Calculated properties

GGA-PBE run on cesium platinide [No. 194] finished: cell volume V = 241.6 Å³, number of atoms in the cell = 6, volume per atom = 40.27 Å³
HSE run on I6InPbSc [No. 149] finished: volume of the unit cell = 408.2 Å³, number of formula units Z = 1, volume per atom = 45.35 Å³
GGA-PBE run on Sn2STe [P4/mmm] finished: unit cell volume = 117.3 Å³, number of formula units Z = 1
GGA-PBE run on C4Ru3Ta [No. 65] finished: unit-cell volume = 164.8 Å³, number of atoms in the cell = 16
GGA-PBE run on Ag3Au2Na3Se4 [No. 8] finished: cell volume V = 647.7 Å³, number of formula units Z = 2
HSE06+D3 run on Y2Br4ICl [Cm] finished: conventional cell volume = 595.3 Å³, number of formula units Z = 2
SevenNet-0 (machine-learned potential) run on Li7HfO6 [R3] finished: volume of the conventional unit cell (hexagonal axes, Z = 3) = 419.4 Å³
r²SCAN run on Al2BaGeO6 [No. 148] finished: unit cell volume (hexagonal axes, Z = 3) = 394.0 Å³
SevenNet-0 (machine-learned potential) run on rubidium perrhenate [No. 88] finished: unit cell volume (24 atoms) = 483.0 Å³
r²SCAN run on HfMn2N3 [No. 12] finished: volume of the unit cell = 129.6 Å³, number of atoms in the cell = 12
r²SCAN run on HgLu2O4 [No. 12] finished: volume of the conventional unit cell (28 atoms) = 393.1 Å³
SCAN run on Sc2Ru5RhAl4 [P-3m1] finished: cell volume V (Z = 1) = 169.0 Å³